{"formula": "Ba3SrCa4", "sg": "I4/mmm", "xc": "r2SCAN", "net magnetic moment [μB per formula unit]": 0.02}
{"formula": "KU2(PO4)3", "sg": "R-3c", "xc": "r2SCAN+U", "net magnetic moment [μB per formula unit]": 4.00}
{"formula": "Ag4Cr2O5", "sg": "Fddd", "xc": "r2SCAN", "net magnetic moment [μB per formula unit]": 0.00}
{"formula": "PbLaFeSnO6", "sg": "Pc", "xc": "CAM-B3LYP", "remark": "not the ground state", "net magnetic moment [μB per formula unit]": 5.0}
{"formula": "Ta4B7", "sg": "P-6m2", "xc": "PBE", "net magnetic moment [μB per formula unit]": 0.00}
{"formula": "FeScInS4", "sg": "Imma", "xc": "MS2", "remark": "another spin order may be lower", "net magnetic moment [μB per formula unit]": 4.00}
{"formula": "Ni2Pd2Be3Al", "sg": "P4/mmm", "xc": "r2SCAN", "net magnetic moment [μB per formula unit]": 0.00}
{"formula": "cesium tetrabromomanganate(II)", "sg": "I4/mmm", "xc": "r2SCAN", "remark": "not the ground state", "net magnetic moment [μB per formula unit]": 5.00}
{"formula": "ZrTi2W2", "sg": "I4/mmm", "xc": "PBE", "net magnetic moment [μB per formula unit]": 0.00}
{"formula": "YCoIrGe2", "sg": "I-4m2", "xc": "r2SCAN", "net magnetic moment [μB per formula unit]": 0.00}
{"formula": "NdNiP2", "sg": "Pnma", "xc": "r2SCAN", "remark": "4f moments left out", "net magnetic moment [μB per formula unit]": 0.00}
{"formula": "LiScTe2", "sg": "R-3m", "xc": "r2SCAN", "net magnetic moment [μB per formula unit]": 0.00}
{"formula": "Rh2HgTe", "sg": "P-6m2", "xc": "r2SCAN+rVV10", "net magnetic moment [μB per formula unit]": 0.00}
{"formula": "Ho5Ni3Be", "sg": "Imm2", "xc": "r2SCAN", "remark": "4f moments left out", "net magnetic moment [μB per formula unit]": 0.00}
{"formula": "BaMg2O3", "sg": "P-3m1", "xc": "r2SCAN", "net magnetic moment [μB per formula unit]": 0.00}
{"formula": "zinc thiogallate", "sg": "P-42m", "xc": "r2SCAN", "net magnetic moment [μB per formula unit]": 0.00}
{"formula": "Ba2TiRuO6", "sg": "Fm-3m", "xc": "PBEsol", "net magnetic moment [μB per formula unit]": 1.82}
{"formula": "CaHgNi4", "sg": "F-43m", "xc": "LAK", "remark": "another spin order may be lower", "net magnetic moment [μB per formula unit]": 1.54}
{"formula": "TlBaOBr", "sg": "P21/m", "xc": "rev-vdW-DF2", "net magnetic moment [μB per formula unit]": 0.00}
{"formula": "BaAuSn", "sg": "P-6m2", "xc": "r2SCAN", "net magnetic moment [μB per formula unit]": 0.00}
{"formula": "NiSi2", "sg": "Fm-3m", "xc": "r2SCAN", "net magnetic moment [μB per formula unit]": 0.00}
{"formula": "Rb3VF6", "sg": "C2/m", "xc": "r2SCAN+U", "net magnetic moment [μB per formula unit]": 2.0}
{"formula": "Ce2AsO2", "sg": "I4/mmm", "xc": "SCAN", "remark": "other calculations of this phase find no net moment", "net magnetic moment [μB per formula unit]": 1.00}
{"formula": "BaAu2GeS4", "sg": "Pban", "xc": "r2SCAN", "net magnetic moment [μB per formula unit]": 0.00}
{"formula": "TiGe", "sg": "Pnma", "xc": "r2SCAN", "net magnetic moment [μB per formula unit]": 0.00}
{"formula": "Sr5Ta4O15", "sg": "P-3m1", "xc": "HSE06", "net magnetic moment [μB per formula unit]": 0.00}
{"formula": "Ni3AgCo2Sn2", "sg": "Pm", "xc": "PBEsol", "remark": "another spin order may be lower", "net magnetic moment [μB per formula unit]": 2.23}
{"formula": "wurtz-stannite Ag2CdGeS4", "xc": "r2SCAN+rVV10", "net magnetic moment [μB per formula unit]": 0.00}
{"formula": "scheelite-type LiBiF4", "xc": "r2SCAN+U", "net magnetic moment [μB per formula unit]": 0.00}
{"formula": "Co2Ag2Ru", "sg": "I4mm", "xc": "r2SCAN", "remark": "doubtful: it relaxed to a cell whose proportions differ from the given one's by over 8%; another spin order may be lower", "net magnetic moment [μB per formula unit]": 5.57}
{"formula": "CaMnZn", "sg": "P4/nmm", "xc": "LDA", "remark": "another spin order may be lower", "net magnetic moment [μB per formula unit]": 3.00}
{"formula": "NaAlGeO4", "sg": "P2/m", "xc": "r2SCAN+rVV10", "net magnetic moment [μB per formula unit]": 0.00}